- Hf3HgN [Cmcm, #63]: r²SCAN unit cell volume 347.8 Å³, number of atoms in the cell 20
- CrIr2Ag [P4/mmm, #123]: r²SCAN unit cell volume (72 atoms) 1048 Å³, volume per atom 14.56 Å³